Calculated properties

Q: What does HSE06 give for Al$_5$CoGd (P4/mmm)?
A: The computed band gap is 0.00 eV.

Task: estimate the PET-MAD-S 1.6 (machine-learned potential) result for RbLiPbF6 (P312).
Answer: volume 17.7 Å³/atom

Task: estimate the r2SCAN result for AlCuO$_6$Te (P4$_2$nm).
Answer: volume 9.9 Å³/atom

Task: estimate the r²SCAN+rVV10 shifted to the HSE06 gap result for HSe$_2$U (R3m).
Answer: refractive index at long wavelengths 3.16, electronic permittivity 10.0, refractive index at 589 nm 3.10, birefringence at long wavelengths 0.561, birefringence at 589 nm 0.074 and onset of direct absorption at 1 per μm 1.89 eV

Q: What does r2SCAN give for CaNi$_4$Y (F$\bar{4}$3m)?
A: The interband ε2 (3 eV) is 11 and the interband ε2 (5 eV) is 6.2.

Q: What does r2SCAN give for Ge$_3$PdSr (I4mm)?
A: The formation energy is -0.56 eV/atom.

Task: estimate the PBEsol result for Br$_6$GaSc (Fm$\bar{3}$m).
Answer: volume 34.0 Å³/atom

Q: What does r²SCAN+rVV10 give for orthorhombic SrV$_2$O$_6$(100) on top of rhombohedral Sr$_2$NI(0001)?
A: The work of separation is 0.55 J/m², the shortest distance across is 2.46 Å and the interface dipole is 0.76 eV.

Q: What does PBEsol give for VAu3 (Pm-3m) (remark: without LO-TO splitting)?
A: The highest zone-center phonon frequency is 174 cm-1.

Q: What does HSE06 give for Cl$_9$GeK$_3$Mn$_2$ (P$\bar{3}$m1)?
A: The computed least direct gap is 4.13 eV.

Task: estimate the r²SCAN+DMFT at 600 K result for HfNi$_2$O$_6$Pb (R3) (double counting: following, bands: r2scan, kelvin: 600).
Answer: magnetic ions' share of the states at the poorer edge of the gap by DMFT, taken as 0 if there is no gap or a wide band sets it 1 %

Q: What does r2SCAN give for OSeSrZn (P6$_3$mc)?
A: The highest phonon frequency is 604 cm-1, the mean phonon frequency is 202 cm-1, the Debye temperature of the mean phonon frequency is 387 K, the widest phonon gap is 120 cm-1, the zero point energy is 37.5 meV/atom and the isochoric specific heat at 298 K is 0.363 J/(g K).

Task: estimate the r²SCAN + SOC result for electrons in Ba3ZrTi2O9 (P-3m1).
Answer: Seebeck coefficient at 600 K (doping 1e+18 per cm³) -719 μV/K, Seebeck coefficient at 600 K (doping 1e+19 per cm³) -521 μV/K, Seebeck coefficient at 600 K (doping 1e+20 per cm³) -325 μV/K and Seebeck coefficient at 600 K (doping 1e+21 per cm³) -145 μV/K

Task: estimate the WC result for ScInAlN3 (P3m1) (-2.25% uniaxial strain along [1-100], other dimensions held).
Answer: computed smallest direct gap 2.008 eV

Q: What does r2SCAN give for a dilute Cu solute in Nb2CS MAX phase (P63/mmc) (remark: it replaces S; with a chemical potential of -2.07 eV for the replaced atom)?
A: The heat of solution from its element is 0.32 eV.

Q: What does r2SCAN give for Ba$_2$PPd$_3$ (Pmm2)?
A: The shear modulus is 21.2 GPa, the Young's modulus is 57.2 GPa, the Poisson ratio is 0.35, the density is 6.83 g/cm³, the hydrostatic bulk modulus is 61.3 GPa and the universal anisotropy index is 0.48.

Q: What does r2SCAN give for NbTeO5 (P1)?
A: The elastic constant (C45) is 23.4 GPa, the elastic constant (C46) is -32.4 GPa and the elastic constant (C56) is -19.2 GPa.

Q: What does PBEsol give for Ge$_3$Re$_2$Ti$_3$ (P6$_3$/mcm)?
A: The net magnetic moment is 0.00 μB/atom.

Q: What does r2SCAN give for AgO$_8$P$_2$Rh (P$\bar{1}$)?
A: The mean phonon frequency is 463 cm-1, the Debye temperature of the mean phonon frequency is 889 K, the widest phonon gap is 159 cm-1, the zero point energy is 86.2 meV/atom and the isochoric specific heat at 298 K is 0.500 J/(g K).

Task: estimate the r²SCAN+rVV10 with HSE06 band edges result for the tetragonal BaTiO$_3$(210)/rhombohedral RbHoSe$_2$(10$\bar{1}$4) interface (remark: 4f levels left out).
Answer: valence offset (film less substrate) -1.66 eV and conduction offset (film less substrate) -0.941 eV

Task: estimate the r²SCAN+rVV10 result for Cu2ScTe3 (C2/m).
Answer: mean interband ε2 from 800 to 2500 nm 10

Task: estimate the r²SCAN+rVV10 result for C$_{12}$H$_{14}$CdCl$_2$N$_2$ (P2$_1$/c).
Answer: shear modulus 6.3 GPa, Young's modulus 16.4 GPa, Poisson ratio 0.30, density 1.95 g/cm³, hydrostatic bulk modulus 13.2 GPa and universal anisotropy index 4.0

Task: estimate the MS-PBEl result for aluminum diboride (P6/mmm).
Answer: volume 8.7 Å³/atom

Task: estimate the r²SCAN+rVV10 result for a-Zr$_{0.65}$Ti$_{0.22}$Ta$_{0.13}$O$_{2.06}$ (remark: a learned potential made the glass).
Answer: density 5.60 g/cm³